First-principles data

formula & symmetry & theory & effective density of states in the valence band at room temperature [cm^-3] & separation of the two highest valence bands in the VBM spin channel [eV] & absolute VBM↑–VBM↓ separation [eV] \\
\hline
C$_{14}$H$_{26}$NiO$_{6}$ & P$\bar{1}$ & r2SCAN+rVV10 & 6.2e+20 & 0.54 & 0.34 \\
C9H10CuN6O & P-1 & r2SCAN+rVV10 & 7.4e+20 & 0.01 & 0.21 \\
Li$_{2}$TlCrBr$_{6}$ & R3 & r2SCAN+U+rVV10 & 4.5e+20 & 0.60 & 0.06 \\
C12H16N6NiO2S2 & P-1 & r2SCAN+rVV10 & 7.1e+20 & 0.03 & 0.00 \\
EuPtSbO6 & P-31c & r2SCAN meta-GGA & 2.5e+20 & 0.01 & 0.17 \\
FrAmI3 & Cmcm & r2SCAN+rVV10 & 3e+20 & 0.00 & 2.74 \\
Ag$_{2}$CmO$_{4}$ & C2/c & r2SCAN meta-GGA & 2.6e+20 & 0.05 & 0.44 \\